Computed values

According to DFT (r2SCAN), V2Re2FeSi (space group Cmmm) has a volume of the conventional unit cell (Z = 2) of 155.2 Å³ and a volume per atom of 12.93 Å³. At the PET-OMat-S (machine-learned potential) level, CaCu5-type LaCu5 shows a unit cell volume of 95.25 Å³, a number of formula units Z of 1 and a volume per atom of 15.87 Å³. According to r²SCAN+rVV10, K2In2BiAs (space group P4/nmm) has a volume of the unit cell of 408.5 Å³, a number of atoms in the cell of 12 and a volume per atom of 34.04 Å³. At the rev-vdW-DF2 level, Cd3Sn5S8 (space group Fmm2) shows a unit-cell volume of 1588 Å³, a number of formula units Z of 4 and a volume per atom of 24.82 Å³. According to r²SCAN0, K2S (space group Fm-3m) has a unit cell volume of 404.6 Å³, a number of atoms in the cell of 12 and a volume per atom of 33.72 Å³. According to DFT-PBEsol, Sc4InN5 (space group R-3m) has a volume of the conventional unit cell (hexagonal axes, 30 atoms) of 344.1 Å³. According to SevenNet-0 (machine-learned potential), Hg2SSe (space group P3m1) has a unit cell volume of 347.4 Å³ and a number of formula units Z of 3. At the DFT-PBEsol level, CuCd2GaSe4 (space group I-4) shows a unit cell volume (Z = 2) of 393.0 Å³ and a volume per atom of 24.56 Å³. At the DFT (LDA) level, RbGaH4 (space group F-43m) shows a cell volume V of 371.8 Å³ and a number of formula units Z of 4. At the DFT (r2SCAN) level, Fe2Pt5 (space group C2/c) shows a cell volume V (Z = 4) of 410.5 Å³. At the vdW-DF-C09 level, SrHgO2 (space group R-3m) shows a unit cell volume (hexagonal axes, Z = 3) of 233.6 Å³ and a volume per atom of 19.47 Å³. At the PET-OMAD-S (machine-learned potential) level, KHCl2 (space group C2/m) shows a cell volume of 241.8 Å³ and a number of formula units Z of 2. At the DFT-PBEsol level, Pb3SSe2 (space group P2_1/m) shows a unit cell volume of 328.4 Å³ and a number of atoms in the cell of 12. According to DFT-PBEsol, AgFeS2 (space group I-4) has a conventional cell volume of 312.0 Å³, a number of formula units Z of 4 and a volume per atom of 19.50 Å³. At the r²SCAN+SOC level, NbB (space group P2_1/m) shows a volume of the unit cell of 45.67 Å³ and a number of atoms in the cell of 4. At the DFT (r2SCAN) level, Y3AgSn3 (space group C2/m) shows a volume of the unit cell (Z = 4) of 726.3 Å³. According to PET-OMat-S (machine-learned potential), NiCuAl2 (space group Fm-3m) has a conventional cell volume of 200.3 Å³ and a number of formula units Z of 4. At the DFT-PBEsol level, ordered Mg0.25Hg0.75O (space group I4/mmm) shows a unit cell volume of 214.9 Å³ and a number of atoms in the cell of 16. According to DFT (r2SCAN), Mg3CdTi4N8 (space group P1) has a unit cell volume of 204.4 Å³, a number of formula units Z of 1 and a volume per atom of 12.77 Å³. According to r²SCAN+SOC, HfTi2 (space group P6/mmm) has a cell volume of 56.53 Å³ and a number of atoms in the cell of 3. According to DFT (r2SCAN), Sc2Co2Si2C (space group C2/m) has a volume of the conventional unit cell (Z = 2) of 188.4 Å³. At the PET-OMat-S (machine-learned potential) level, Hf2MoNbO8 (space group Amm2) shows a unit-cell volume (Z = 2) of 261.8 Å³. According to SCAN, WAs2 (space group I4/mcm) has a conventional cell volume of 197.3 Å³, a number of formula units Z of 4 and a volume per atom of 16.44 Å³. According to revTPSS, spinel-type K2Hg(CN)4 has a cell volume (88 atoms) of 2209 Å³. At the EAM (force field) level, FeCu (space group P4/mmm) shows a conventional cell volume of 23.98 Å³ and a number of formula units Z of 1. According to MS2, B3As2Sb (space group I-4m2) has a unit cell volume of 179.4 Å³, a number of atoms in the cell of 12 and a volume per atom of 14.95 Å³. At the hybrid DFT (HSE06) level, PbTi3O7 (space group P21/m) shows a unit cell volume of 266.4 Å³ and a number of atoms in the cell of 22. According to DFT (r2SCAN), NiSbO4 (space group Cmmm) has a unit cell volume of 125.3 Å³ and a number of atoms in the cell of 12. At the DFT-PBEsol level, Mg3Sb2 (space group C2/m) shows a cell volume V of 258.2 Å³, a number of atoms in the cell of 10 and a volume per atom of 25.82 Å³. At the DFT-PBEsol level, MgLaAgSi2 (space group I-4m2) shows a unit cell volume of 197.8 Å³ and a number of atoms in the cell of 10. According to DFT-PBEsol, MgZn2O3 (space group Cmc2_1) has a unit cell volume (24 atoms) of 284.6 Å³. At the DFT-PBEsol level, NaSi (space group Pm-3m) shows a unit-cell volume (Z = 1) of 39.14 Å³.